DFT results

When the C 1s core level of Sn2O(CO3) (P212121) is calculated with HSE06, the binding energy E_B (E_VBM = 0) is 287.35 eV.
When the Sr 3d core level of Sr3Ga4O9 (P-1) (reference: strontium, in space group 225) is calculated with r2SCAN, the binding energy E_B (E_VBM = 0) is 131.19 eV, the XPS binding energy shift is -3.01 eV, the initial-state core-level shift is -5.01 eV and the final-state relaxation component of ΔBE is 2.00 eV.
We ran HSE06 on the Ba 3d5/2 core level of Ba2V2O7 (P-1) and found that its binding energy E_B (E_VBM = 0) is 772.85 eV.
We ran r2SCAN on the 3d core orbital of yttrium in La3YO6 (Ia-3) (reference: yttrium, in space group 194) and found that its binding energy E_B (E_VBM = 0) is 155.10 eV, its XPS binding energy shift is -0.70 eV, its initial-state core-level shift is -3.02 eV and its final-state relaxation component of ΔBE is 2.32 eV.
When the 2p3/2 core orbital of magnesium in Ag2MgSnS4 (I-4) is calculated with HSE06, the binding energy E_B (E_VBM = 0) is 49.22 eV.
We ran HSE06 on the 2p3/2 core orbital of magnesium in magnesium heptaboride (Imma) and found that its binding energy E_B (E_VBM = 0) is 49.43 eV.
We ran HSE06 on the 2p3/2 core orbital of silicon in disilicon dinitride oxide (Cmc21) and found that its binding energy E_B (E_VBM = 0) is 99.40 eV.
When the Se 3d core level of Ag2SeO4 (Fddd) (reference: 2H-NbSe2, in space group 194) is calculated with r2SCAN, the binding energy E_B (E_VBM = 0) is 58.16 eV, the XPS binding energy shift is 5.06 eV, the initial-state core-level shift is 3.77 eV and the final-state relaxation component of ΔBE is 1.29 eV.